Calculated properties

pyrite-type iridium disulfide / PBE / net magnetic moment 0.00 μB/formula unit